Simulation summary

Within r²SCAN + SOC, GaS₂ in #2 (remark: The undoped crystal's own electrons and holes change the coefficient by 10 μV/K or more up to 10¹⁸ per cm³ at 900 K, and the second set's often at heavier doping and lower temperature too. Those values hang on the gap, and on giving electrons and holes the same relaxation time. r2SCAN usually makes a gap too narrow. HSE06 gives these bands a gap of 2.16 eV) is found to have an undoped electrical conductivity over relaxation time at 900 K of 0.0025 ×10¹⁸ per Ω m s.
Within HSE06 + SOC, Al₂SrSb₂ in #166 is found to have an undoped electrical conductivity over relaxation time at 300 K of 0.0076 ×10¹⁸ per Ω m s, an undoped electrical conductivity over relaxation time at 600 K of 0.32 ×10¹⁸ per Ω m s and an undoped electrical conductivity over relaxation time at 900 K of 1.4 ×10¹⁸ per Ω m s.
Cu₂SiSe₃ in #9 was studied in r²SCAN + SOC (remark: The undoped crystal's own electrons and holes change the coefficient by 10 μV/K or more up to 10¹⁸ per cm³ at 600 K and up to 10¹⁹ at 900 K, and the second set's often at heavier doping and lower temperature too. Those values, of which some even have their sign reversed, hang on the gap, and on giving electrons and holes the same relaxation time. r2SCAN usually makes a gap too narrow. HSE06 gives these bands a gap of 1.37 eV), where its ratio of electrical conductivity to relaxation time along the highest-conductivity axis at 600 K without doping equals 0.011 ×10¹⁸ per Ω m s, its ratio of electrical conductivity to relaxation time along the highest-conductivity axis at 900 K without doping equals 0.18 ×10¹⁸ per Ω m s, its undoped electrical conductivity over relaxation time along the second principal axis at 600 K equals 0.0059 ×10¹⁸ per Ω m s, its undoped electrical conductivity over relaxation time along the second principal axis at 900 K equals 0.092 ×10¹⁸ per Ω m s, its smallest eigenvalue of the σ/τ tensor at zero doping and 600 K equals 0.0058 ×10¹⁸ per Ω m s and its smallest eigenvalue of the σ/τ tensor at zero doping and 900 K equals 0.086 ×10¹⁸ per Ω m s.
Within r²SCAN + SOC, In₂Bi₂Se₅ in #164 (remark: The undoped crystal's own electrons and holes change the coefficient by 10 μV/K or more up to 10²⁰ per cm³ at 300 K, up to 10²¹ at 600 K and up to 10²¹ at 900 K, and the second set's often at heavier doping and lower temperature too. Those values, of which some even have their sign reversed, hang on the overlap, and on giving electrons and holes the same relaxation time. r2SCAN can close a real gap. HSE06 gives these bands no gap) is found to have an undoped electrical conductivity over relaxation time at 300 K of 50 ×10¹⁸ per Ω m s, an undoped electrical conductivity over relaxation time at 600 K of 56 ×10¹⁸ per Ω m s and an undoped electrical conductivity over relaxation time at 900 K of 63 ×10¹⁸ per Ω m s.
Within r²SCAN + SOC, ordered Mg₀.₅Hg₀.₅Se in #156 (remark: The undoped crystal's own electrons and holes change the coefficient by 10 μV/K or more up to 10¹⁸ per cm³ at 600 K and up to 10¹⁹ at 900 K, and the second set's often at heavier doping and lower temperature too. Those values, of which some even have their sign reversed, hang on the gap, and on giving electrons and holes the same relaxation time. r2SCAN usually makes a gap too narrow. HSE06 gives these bands a gap of 1.03 eV) is found to have a conductivity-to-relaxation-time ratio (undoped, a direction, 600 K) of 0.010 ×10¹⁸ per Ω m s, a conductivity-to-relaxation-time ratio (undoped, a direction, 900 K) of 0.14 ×10¹⁸ per Ω m s, a σcc/τ at zero doping and T = 600 K of 0.0063 ×10¹⁸ per Ω m s and a σcc/τ at zero doping and T = 900 K of 0.088 ×10¹⁸ per Ω m s.
SrGa2As2 in P2/m was studied in HSE06 + SOC, where its ratio of electrical conductivity to relaxation time along the highest-conductivity axis at 600 K without doping equals 0.0012 ×10¹⁸ per Ω m s, its ratio of electrical conductivity to relaxation time along the highest-conductivity axis at 900 K without doping equals 0.037 ×10¹⁸ per Ω m s, its undoped electrical conductivity over relaxation time along the second principal axis at 600 K equals 0.0011 ×10¹⁸ per Ω m s, its undoped electrical conductivity over relaxation time along the second principal axis at 900 K equals 0.030 ×10¹⁸ per Ω m s, its smallest eigenvalue of the σ/τ tensor at zero doping and 600 K equals 0.00036 ×10¹⁸ per Ω m s and its smallest eigenvalue of the σ/τ tensor at zero doping and 900 K equals 0.0096 ×10¹⁸ per Ω m s.
Within r²SCAN + SOC, PtS-type platinous oxide (remark: The undoped crystal's own electrons and holes change the coefficient by 10 μV/K or more up to 10²⁰ per cm³ at 300 K, up to 10²¹ at 600 K and up to 10²¹ at 900 K, and the second set's often at heavier doping and lower temperature too. Those values hang on the overlap, and on giving electrons and holes the same relaxation time. r2SCAN can close a real gap) is found to have a conductivity-to-relaxation-time ratio (undoped, a direction, 300 K) of 9.3 ×10¹⁸ per Ω m s, a conductivity-to-relaxation-time ratio (undoped, a direction, 600 K) of 18 ×10¹⁸ per Ω m s, a conductivity-to-relaxation-time ratio (undoped, a direction, 900 K) of 30 ×10¹⁸ per Ω m s, a σcc/τ at zero doping and T = 300 K of 5.5 ×10¹⁸ per Ω m s, a σcc/τ at zero doping and T = 600 K of 9.7 ×10¹⁸ per Ω m s and a σcc/τ at zero doping and T = 900 K of 15 ×10¹⁸ per Ω m s.
Zn₂OSe in #122 was studied in r²SCAN + SOC (remark: The undoped crystal's own electrons and holes change the coefficient by 10 μV/K or more up to 10¹⁸ per cm³ at 900 K, and the second set's often at heavier doping and lower temperature too. Those values hang on the gap, and on giving electrons and holes the same relaxation time. r2SCAN usually makes a gap too narrow. HSE06 gives these bands a gap of 1.80 eV), where its undoped electrical conductivity over relaxation time at 900 K equals 0.012 ×10¹⁸ per Ω m s.